Computed values

Task: estimate the r2SCAN result for Sn2Mg6Ge in Immm.
Answer: phonon cutoff frequency 312 cm-1, mean phonon frequency 176 cm-1, Debye temperature θ_D from the average phonon frequency 337 K, width of the widest forbidden frequency range between phonon bands 0 cm-1, phonon zero-point energy E_ZP 32.6 meV atom⁻¹ and constant-volume specific heat (Cv, 298 K) 0.461 J g⁻¹ K⁻¹

Task: estimate the r2SCAN result for TaAgF6 in P-31c.
Answer: phonon cutoff frequency 686 cm-1, mean phonon frequency 252 cm-1, Debye temperature θ_D from the average phonon frequency 484 K, width of the widest forbidden frequency range between phonon bands 260 cm-1, phonon zero-point energy E_ZP 46.9 meV atom⁻¹ and constant-volume specific heat (Cv, 298 K) 0.418 J g⁻¹ K⁻¹